DFT results

| compound | space group | theory | result |
|---|---|---|---|
| Ba6 N1 P3 | R-3 | r2SCAN+rVV10 | first-neighbor distance r(Ba–N) 2.75 Å; first-neighbor distance r(Ba–P) 3.15 Å |
| Ag2 In1 Sc1 Se4 | I-4 | r2SCAN+SOC | valence-band spin splitting 29 meV; spin-orbit-induced spin splitting in the conduction band 0.00 meV |